Crystal  Space group  Method  Result
(HNO3)(XeF2)  Pnma  r2SCAN+rVV10  square root of the per-axis mean-square displacement (MSD) of Xe at 0 K 0.047 Å; square root of the per-axis mean-square displacement (MSD) of N at 0 K 0.065 Å; square root of the per-axis mean-square displacement (MSD) of H at 0 K 0.135 Å; square root of the per-axis mean-square displacement (MSD) of O at 0 K 0.082 Å; square root of the per-axis mean-square displacement (MSD) of F at 0 K 0.077 Å
Ru7IrO16  Immm  r²SCAN  square root of the per-axis mean-square displacement (MSD) of Ru at 0 K 0.028 Å; square root of the per-axis mean-square displacement (MSD) of Ir at 0 K 0.024 Å; square root of the per-axis mean-square displacement (MSD) of O at 0 K 0.050 Å